Simulation summary

According to r²SCAN, intermetallic Tb2Tc3Ga in P63/mmc has a theoretical density of 10.31 g/cm³, a decomposition energy ΔEd (compound minus competing phases) of 5 meV atom⁻¹ and a total density of states (TDOS) at EF of 0.64 per eV per atom.
According to r²SCAN, Ba2LaTeO6 in C2/m has a theoretical density of 6.33 g/cm³.
According to r2SCAN+rVV10, Ba4LiO12Sb3 in Im-3m has a theoretical density of 6.67 g/cm³, a decomposition energy ΔEd (compound minus competing phases) of -62 meV atom⁻¹ and an atomisation energy per atom of 5.09 eV per atom.
At the r²SCAN level, Tl3GaS4 (thallium gallium sulfide) in I422 shows a theoretical density of 6.613 g/cm³, an average nearest-neighbor distance ⟨dNN⟩ of 2.759 Å, an a of 7.723 Å, a c of 6.830 Å, a mean Tl–neighbor distance (4 nearest neighbors) of 2.821 Å and a mean Ga–neighbor distance (4 nearest neighbors) of 3.320 Å.
At the r2SCAN+rVV10 level, zinc antimony nitride in Cc shows a theoretical density of 6.38 g/cm³, a decomposition energy ΔEd (compound minus competing phases) of 38 meV atom⁻¹ and an atomisation energy per atom of 3.44 eV per atom.
At the r2SCAN+rVV10 level, intermetallic Ti3W2 in P42/mnm shows a theoretical density of 10.52 g/cm³, a decomposition energy ΔEd (compound minus competing phases) of 153 meV atom⁻¹, an atomisation energy per atom of 6.20 eV per atom and a total density of states (TDOS) at EF of 0.88 per eV per atom.
At the r²SCAN level, BMgNaO3 in C2/m shows a theoretical density of 2.97 g/cm³ and an atomisation energy per atom of 5.54 eV per atom.
At the r²SCAN level, CaLaZn4 in F-43m shows a theoretical density of 5.997 g/cm³, an average nearest-neighbor distance ⟨dNN⟩ of 2.935 Å, an a of 7.873 Å and a mean bond length between the La site and its 16 nearest neighbours of 3.299 Å.
At the r²SCAN level, BaNS4V3 in P21/m (spin polarisation off) shows a theoretical density of 4.03 g/cm³, an atomisation energy per atom of 4.96 eV per atom and a total density of states (TDOS) at EF of 0.632 per eV per atom.
At the r²SCAN level, intermetallic KBaCu in P-3m1 shows a theoretical density of 2.77 g/cm³, a decomposition energy ΔEd (compound minus competing phases) of 8 meV atom⁻¹, an atomisation energy per atom of 2.28 eV per atom and a total density of states (TDOS) at EF of 0.72 per eV per atom.
According to r2SCAN+D4, phosphorus in C2/m has a theoretical density of 1.97 g/cm³ and a decomposition energy ΔEd (compound minus competing phases) of 170 meV atom⁻¹. When P (yellow, I-43m) is measured, the density is 1.828 g/cm³.
According to HSE06, LiLaS2 (lithium lanthanum sulfide) in R-3m has a theoretical density of 3.793 g/cm³, an average nearest-neighbor distance ⟨dNN⟩ of 2.837 Å, an a of 4.146 Å, a c of 18.53 Å and a mean bond length between the S site and its 6 nearest neighbours of 2.848 Å.